Calculated properties

FeRu7 (Fm-3m)
functional: SOGGA
remark: another spin order may be lower
magnetic moment: 1.37 μB/formula unit

CeRhIn5 (P4/mmm)
functional: vdW-DF2
M$_{tot}$: 1.14 μB per formula unit

Al$_{2}$GeSiTe$_{6}$ (P-1, #2)
functional: r2SCAN+rVV10
net moment per formula unit: 0.00 μB

SrAg$_{2}$As$_{2}$O$_{7}$ (P1, #1)
functional: r²SCAN
magnetic moment: 0.00 μB/formula unit